Calculated properties

With PET-OMat-S (machine-learned potential), we obtain for InBiO4 [Cmcm] a unit cell volume (24 atoms) of 387.8 Å³.
Calculations on CaPt4Be4 [P42/n, no. 86] with DFT (r2SCAN) yield a cell volume V (18 atoms) of 259.7 Å³ and a volume per atom of 14.43 Å³.
With HSEsol, we obtain for TiCuAl2 [I-4m2, no. 119] a conventional cell volume of 116.2 Å³, a number of atoms in the cell of 8 and a volume per atom of 14.53 Å³.
Calculations on Cd2SeO [P-4m2, no. 115] with r2SCAN+D3(BJ) yield a unit cell volume of 168.8 Å³, a number of atoms in the cell of 8 and a volume per atom of 21.10 Å³.